First-principles data

NbO2 (niobium(IV) oxide) [P21/c, No. 14], evaluated at temperature T = 600 K / DFT (r2SCAN) / frequency below which heat is carried in 100 nm grains (50%) 103 cm-1 / frequency below which heat is carried in 100 nm grains (90%) 302 cm-1
BaAlSiH [P3m1, No. 156], evaluated at temperature T = 600 K / DFT (r2SCAN) / frequency below which heat is carried in 100 nm grains (50%) 71 cm-1 / frequency below which heat is carried in 100 nm grains (90%) 279 cm-1
CaGaIrO6 [P-31c], at 600 K / DFT (r2SCAN) / frequency below which heat is carried in 100 nm grains (50%) 60 cm-1 / frequency below which heat is carried in 100 nm grains (90%) 181 cm-1